Calculated properties

Co1 K2 P1 [Amm2, orthorhombic]; PBEsol; net moment: 0.00 μB per formula unit
Nb2 O6 Ti1 [P4_2/mnm, tetragonal]; r2SCAN+U; net moment: 0.00 μB per formula unit
Al3 Fe2 S7 [P1, triclinic]; r2SCAN+rVV10; net moment: 1.00 μB per formula unit
Ag3Cu4F12 [I4mm]; r2SCAN (remark: the magnetic order is undecided); net moment: 0.63 μB per formula unit
Fe1 Ga1 La2 O6 [R-3, rhombohedral]; LDA+U (remark: not the ground state); net moment: 5.0 μB per formula unit
Cu1 O4 Sn1 Zn2 [Pmm2, orthorhombic]; r2SCAN+rVV10 (remark: another spin order may be lower); net moment: 1.00 μB per formula unit
Ge1 Mn1 O4 [Cmmm, orthorhombic]; r2SCAN+U; net moment: 0.00 μB per formula unit
Cu3 Ge1 O4 [C2/m, monoclinic]; r2SCAN+U (remark: the magnetic order is undecided); net moment: 1.00 μB per formula unit
B2 Ir3 Lu1 [P6/mmm, hexagonal]; r2SCAN; net moment: 0.00 μB per formula unit
Al7 O48 Sc1 Ta16 [Fmmm, orthorhombic]; r2SCAN; net moment: 0.00 μB per formula unit
Pa3 Si1 [Pm-3m, cubic]; r2SCAN; net moment: 0.00 μB per formula unit
Co3 Fe2 Ni2 [C2/m, monoclinic]; HSE06; net moment: 13.53 μB per formula unit
Mg3 Mo6 O16 Sn1 [R-3m, rhombohedral]; r2SCAN; net moment: 0.00 μB per formula unit
Fe2 Mn1 Ni3 [P4/mmm, tetragonal]; WC (remark: another spin order may be lower); net moment: 8.76 μB per formula unit
B1 Bi1 F4 Zn2 [I-4, tetragonal]; HSE06; net moment: 0.00 μB per formula unit
Fe1 Rb1 Se2 [P4_2/mmc, tetragonal]; r2SCAN+rVV10; net moment: 0.00 μB per formula unit
Co3 Mn5 [Cmmm, orthorhombic]; r2SCAN; net moment: 13.99 μB per formula unit
Mo2 Se5 Ta2 Te3 [P3m1, trigonal]; HSE06 (remark: another spin order may be lower); net moment: 1.70 μB per formula unit
B2 PdCu [Pm-3m]; PBE; net moment: 0.00 μB per formula unit
C1 Lu2 [P-3m1, trigonal]; r2SCAN (remark: the magnetic order is undecided); net moment: 0.2 μB per formula unit
Ge1 Mg3 S4 [Pm-3m, cubic]; r2SCAN+rVV10; net moment: 0.00 μB per formula unit
NaHfPS [R3m]; HSE06; net moment: 0.00 μB per formula unit
Ti3RuGa2Ge3 [P21]; r2SCAN (remark: the magnetic order is undecided); net moment: 0.33 μB per formula unit
D03 Fe3Ga [Fm-3m, cubic]; r2SCAN; net moment: 7.67 μB per formula unit